At the DFT-LDA level, bismuth tantalate [Cmc2$_1$] (remark: doubtful: it includes the strain energy of another functional's geometry) shows an energy of formation of -2.59 eV per atom.
At the r²SCAN level, SnRh$_5$Y$_2$B$_2$ [P4/mbm] shows a mean Bader charge (Y) of 1.72 e, a mean Bader charge (Rh) of -0.68 e, a mean Bader charge (Sn) of 0.35 e and a mean Bader charge (B) of -0.21 e.
At the r²SCAN+rVV10 level, TaTlSBr$_4$ [C2] shows an energy above hull of 24 meV/atom, a cohesive energy of 3.83 eV/atom, a density of 5.95 g/cm³ and a formation energy with spin-orbit coupling of -0.989 eV/atom.
At the r²SCAN level, Sc2Pd8As [P4/mmm] shows an electrons per atom (filled shells, As 4p) of 3.5 and a band centre from the Fermi level (filled shells, As 4p) of -5.05 eV.
According to r²SCAN, Zr3Rh5Si2 [P4/mbm] has a plasma frequency of 3.92 eV, a rms Fermi velocity of 3.89 ×10⁵ m/s, a resistivity times mean free path of 14.1 ×10⁻¹⁶ Ω m², a lowest plasma frequency of 1.96 eV, a highest plasma frequency of 6.19 eV and a resistivity times mean free path along best axis of 6.21 ×10⁻¹⁶ Ω m².
At the r²SCAN level, ruthenium monosilicide [Immm] shows a wavelength (dip in reflectance) of 660 nm and a reflectance (dip in reflectance) of 37 %.
According to DFT-LDA, CaRuCoAs2 [I-4m2] has a theoretical band gap of 0.00 eV.
According to r²SCAN, OsSr$_2$CsO$_5$ [Immm] has a quadrupole coupling size (Sr) of 23.0 MHz and a highest NQR line (Sr) of 3.75 MHz.
At the r²SCAN+U level, FeInB$_2$O$_6$ [R-3] shows a net moment of 0.00 μB per atom.
At the r²SCAN level, W$_2$CuLaO$_8$ [P-1] shows a shear modulus of 36.4 GPa, a Young's modulus of 95.6 GPa, a Poisson ratio of 0.31, a density of 6.93 g/cm³, a hydrostatic bulk modulus of 75.8 GPa and a universal anisotropy index of 2.0.
According to r²SCAN+rVV10, the interface between Pb(001) and orthorhombic perovskite-type LaGaO$_3$(120) (remark: this method failed a lab check: a work of adhesion's change between two substrates) has a work of separation of 0.49 J/m², a work of adhesion (at most twice the metal's surface energy) of 0.49 J/m² and a contact angle of 88 degrees.
At the r²SCAN+rVV10 level, cubic LaMg(100) on top of trigonal SrMg$_2$Sb$_2$(0001) shows a shortest distance across of 3.13 Å and an interface dipole of -0.34 eV.
At the r²SCAN level, RhNb$_5$Ti$_2$ [Pbam] shows an interband ε2 (3 eV) of 18 and an interband ε2 (5 eV) of 13.
According to a thermal average over PBEsol's bands (fitted to HSE06's, with spin-orbit coupling), zinc-blende magnesium selenide has a holes' conductivity mass on HSE06's bands of 1.351 mₑ.
According to r²SCAN, PdCuF$_4$ [P2$_1$/c] has a shear modulus of 15.4 GPa, a Young's modulus of 41.3 GPa, a Poisson ratio of 0.34, a density of 5.21 g/cm³, a hydrostatic bulk modulus of 40.2 GPa and a universal anisotropy index of 6.2.
According to r²SCAN with HSE06 band edges, the $\mathrm{Mg_{In}}$ defect in In$_6$TeO$_{12}$ [R-3] has a zero phonon line (electron capture at charge 0) of 1.86 eV, a relaxation energy (electron capture at charge 0) of 0.96 eV, a mean phonon energy (electron capture at charge 0) of 51 meV, a lower bound on the Huang Rhys factor (electron capture at charge 0) of 18.8, a classical barrier to nonradiative capture (electron capture at charge 0) of 0.22 eV and an emission peak if radiative (electron capture at charge 0) of 0.91 eV.